First-principles data

[r²SCAN+D3] rhodochrosite (MnCO3) (remark: D3 may have made this false): m_spin(Mn) = 4.25 μB; vs expt.: ordered moment 5 μB (calcite, for Mn)
[HSE06+D3] hexagonal HoMnO3 in P63cm (remark: 4f moments left out): m_spin(Mn) = 3.22 μB; vs expt.: ordered moment 3.5 μB (hexagonal YMnO3 type, for Mn, neutron diffraction)
[r2SCAN] CdI2-type MnI2: m_spin(Mn) = 4.55 μB; vs expt.: ordered moment 4.6 μB (trigonal, for Mn, 1.3 K)
[revPBE] helvine (Be3Mn4Si3O12S): m_spin(Mn) = 3.99 μB